First-principles data

| Formula | Symmetry | Case | Functional | Mean density of states in a window of roughly ±0.2 eV centred on E_F [states/eV per atom] |
|---|---|---|---|---|
| PdGeBi | C2/m | (001) surface, 15.0 Å film | optPBE-vdW | 0.445 |